- Ti4H5 (space group P-42m, no. 111): CHGNet 0.3.0 (machine-learned potential) volume of the unit cell (Z = 1) 81.66 Å³
- α-beryllium hydride (space group Ibam, no. 72): HSE unit-cell volume (Z = 12) 280.8 Å³, volume per atom 7.800 Å³
- BaSrGe2 (space group Pmc2_1, no. 26): GGA-PBEsol unit cell volume 236.9 Å³, number of formula units Z 2
- Pd3Cu (space group P4/mmm, no. 123): EAM (force field) unit cell volume 56.49 Å³, number of atoms in the cell 4, volume per atom 14.12 Å³
- Nb4Ir5Zn (space group P4/mmm, no. 123): GGA-PBEsol cell volume 151.5 Å³, number of atoms in the cell 10
- MoOS (space group P4/nmm, no. 129): DFT-LDA (remark: doubtful: it relaxed to a cell whose proportions differ from the given one's by over 8%) unit cell volume (6 atoms) 78.96 Å³
- Sr2Pb2S2TeSe (space group Pm, no. 6): r²SCAN unit cell volume 242.5 Å³, number of formula units Z 1
- RbAgSe (space group P4/nmm, no. 129): GGA-PBEsol cell volume (6 atoms) 162.5 Å³
- ZrSnO4 (space group Cmmm, no. 65): HSEsol unit cell volume (12 atoms) 146.3 Å³
- RbO3Cl (space group P21/m): GGA-PBEsol cell volume 192.8 Å³, number of atoms in the cell 10
- FeCoSi (space group Pnma): GGA-PBE volume of the unit cell 131.8 Å³, number of formula units Z 4
- Sr2PdO3 (space group Immm): PET-OMAD-S (machine-learned potential) volume of the conventional unit cell (Z = 2) 177.0 Å³
- CaLaIrZn (space group C2, no. 5): r²SCAN unit-cell volume 196.7 Å³, number of atoms in the cell 8
- lead hafnate (PbHfO3) (space group Amm2, no. 38): WC unit cell volume 141.1 Å³, number of atoms in the cell 10
- CaAl2O4 (space group P6322): HSE conventional cell volume (Z = 2) 186.9 Å³, volume per atom 13.35 Å³
- LiNbO3-type zinc metagermanate (space group R3c, no. 161): HSE unit cell volume (hexagonal axes, 30 atoms) 283.8 Å³
- Ag2PdP2O7 (space group C2/c, no. 15): r2SCAN+rVV10 unit-cell volume (Z = 4) 632.6 Å³, volume per atom 13.18 Å³
- NbCrGe (space group P-62m, no. 189): PET-MAD-S 1.6 (machine-learned potential) volume of the conventional unit cell (Z = 3) 131.4 Å³
- Na2ZrS3 (space group C2/m, no. 12): r²SCAN unit cell volume 504.2 Å³, number of atoms in the cell 24
- Ca2TeSe (space group P4/mmm): DFT-LDA unit cell volume 110.1 Å³, number of formula units Z 1, volume per atom 27.53 Å³
- ZrSnS3Se (space group P3m1, no. 156): PET-OMat-S+D3(BJ) (machine-learned potential) cell volume (Z = 1) 138.5 Å³, volume per atom 23.08 Å³
- Ca2SCl2 (space group R-3m, no. 166): r2SCAN+D3(BJ) unit cell volume (hexagonal axes, Z = 3) 383.0 Å³, volume per atom 25.53 Å³
- Cd2SrS3 (space group Immm, no. 71): HSE unit-cell volume (Z = 2) 271.4 Å³
- YSc3GeBiTe2 (space group Pm): GGA-PBEsol cell volume 200.1 Å³, number of formula units Z 1
- TcCd11As24 (space group C222, no. 21): r2SCAN+rVV10 cell volume (72 atoms) 1772 Å³
- UGa2 (space group P6/mmm): PET-OMat-S (machine-learned potential) (remark: doubtful: the cell's symmetry or starting geometry may have kept it from a lower structure) unit-cell volume (3 atoms) 56.91 Å³
- Sc3GaO (space group Pm-3m, no. 221): PET-OMAD-S (machine-learned potential) volume of the conventional unit cell (Z = 1) 79.44 Å³
- Pd3Au3Ag3InSn5 (space group R3, no. 146): GGA-PBEsol volume of the conventional unit cell (hexagonal axes) 900.0 Å³, number of formula units Z 3
- Zn9Li (space group P4/mmm, no. 123): SOGGA unit-cell volume 140.4 Å³, number of atoms in the cell 10
- CuInS2 (space group C222): PBE0 volume of the unit cell (Z = 6) 515.5 Å³
- AlNbC2 (space group P6_3mc, no. 186): GGA-PBE (remark: doubtful) cell volume 107.0 Å³, number of atoms in the cell 8
- SnSiSe3 (space group R-3, no. 148): DFT-LDA unit-cell volume (hexagonal axes) 714.0 Å³, number of atoms in the cell 30, volume per atom 23.80 Å³